Computed values

With PET-OMat-S (machine-learned potential), we obtain for NiMn in R-3m a volume of the unit cell (hexagonal axes, Z = 3) of 64.48 Å³.

Calculations on CuSr₂Ba in Cmcm, #63 with r2SCAN+rVV10 yield a volume of the unit cell (16 atoms) of 684.6 Å³.

With LDA, we obtain for WS₂ (tungsten disulphide) in Pa3̄, #205 a volume of the unit cell of 196.5 Å³ and a number of formula units Z of 4.

Calculations on BiDy₃K₄S₈ in R3̄m, #166 with r²SCAN yield a volume of the unit cell (hexagonal axes, 48 atoms) of 1255 Å³.